Computed values

formula; symmetry; functional; remark; result
Hf2Ta2CN3; No. 65; r²SCAN+SOC; -; "unit-cell volume 180.9 Å³; number of formula units Z 2"
RaHg; Cmcm; r2SCAN; -; "unit cell volume 330.7 Å³; number of atoms in the cell 8"
Sn3Ta7O20; No. 15; PBEsol; -; "conventional cell volume (Z = 4) 1561 Å³; volume per atom 13.01 Å³"
B2Al4AsSb5; No. 156; BLYP; -; unit cell volume (Z = 1) 318.1 Å³
ZrW2SSe5; No. 156; r²SCAN+rVV10; -; "unit-cell volume 194.5 Å³; number of formula units Z 1"
ScSbTe3; No. 160; r²SCAN+rVV10; -; "unit cell volume (hexagonal axes, 15 atoms) 467.4 Å³; volume per atom 31.16 Å³"
YZn2AlSe5; No. 160; optB86b-vdW; -; "unit cell volume (hexagonal axes) 669.6 Å³; number of formula units Z 3"
Fe2CuAl3; P4/mmm; PBEsol; -; "volume of the conventional unit cell 71.22 Å³; number of formula units Z 1"
In8SeS5; No. 10; SevenNet-0 (machine-learned potential); doubtful: it relaxed to a cell whose proportions differ from the given one's by over 8%; "unit-cell volume 765.8 Å³; number of formula units Z 2; volume per atom 27.35 Å³"
Cu2SiTe2Se; No. 36; r2SCAN; -; volume of the unit cell (Z = 4) 578.9 Å³
BaAu2Sn; No. 166; r2SCAN; -; cell volume (hexagonal axes, 12 atoms) 335.3 Å³
Na3P3O9·6H2O; No. 2; r²SCAN+rVV10; -; "conventional cell volume (Z = 2) 674.5 Å³; volume per atom 10.22 Å³"